rock-salt CoO by optB86b-vdW => unit-cell volume 71.92 Å³, number of formula units Z 4, volume per atom 8.990 Å³
monoclinic Cu$_{3}$PtZn [C2/c] by PBEsol => conventional cell volume 250.6 Å³, number of formula units Z 4
monoclinic CuHg$_{2}$GaTe$_{3}$S [Cm] by PBEsol => unit cell volume (16 atoms) 447.9 Å³
tetragonal Ba$_{2}$NpMoO$_{6}$ [I4/m] by r2SCAN+U => cell volume V 304.8 Å³, number of formula units Z 2